Simulation summary

CHGNet 0.3.0 (machine-learned potential) run on RbNiAsF6 [P3] (remark: doubtful) finished: mean atomic volume = 18.0 A^3/atom
HSE06 run on Sc4AgAl3 [Pmmm] finished: mean atomic volume = 19.6 A^3/atom